Computed values

Within DFT-r2SCAN, BaZn2Si2 (I4/mmm) is found to have a calculated E_gap of 0.00 eV.

Within r2SCAN shifted to the HSE06 gap, Ba₂YF₇ (P2₁/c) is found to have a static refractive index n(0) of 1.52, an electronic contribution to the dielectric constant of 2.32, a RI at 589 nm of 1.53, a birefringence Δn at long wavelengths of 0.005, a refractive-index anisotropy at 589 nm of 0.005 and an Abbe number of 95.

CaMg₃Ni₈ (R3m) was studied in DFT-r2SCAN, where its mean atoms-in-molecules (AIM) charge on Ca equals 1.24 e, its mean atoms-in-molecules (AIM) charge on Mg equals 1.58 e and its mean atoms-in-molecules (AIM) charge on Ni equals -0.75 e.

Within r2SCAN with HSE06 band edges, lithium substituting for magnesium (LiMg) in SrMg₃SiN₄ (I4₁/a) (16f (0.02, 0.41, 0.56), growth conditions giving the lowest defect formation energy) (remark: further charges may be stable) is found to have a formation energy (EF = Eg/2) of 0.32 eV.

La₃Pd₄Al₄ (Immm) was studied in DFT-r2SCAN (remark: metallic, and in good metals electrons carry most of the heat), where its Pugh ratio (K/G) equals 3.25, its longitudinal acoustic velocity equals 4.35 km s⁻¹, its S-wave velocity VS equals 2.03 km s⁻¹, its average elastic wave velocity vm equals 2.29 km s⁻¹, its characteristic Debye temperature Θ equals 248 K and its minimum lattice thermal conductivity equals 0.62 W/m-K.

Within DFT-r2SCAN, MgPt₅Au₂ (I4/mmm) is found to have a Pt 5d electron count per atom (filled states) of 9.1, a mean energy of the filled platinum 5d states measured from the Fermi level of -3.13 eV, an Au 5d electron count per atom (filled states) of 9.7 and a mean energy of the filled gold 5d states measured from the Fermi level of -4.38 eV.

Within DFT-r2SCAN, La₂RuB₁₀ (Pbam) is found to have a N(EF) of 0.093 per eV per atom.

Y₂OS₂ (P2₁/c) was studied in DFT-r2SCAN, where its single-crystal elastic constant C46 equals -1.1 GPa.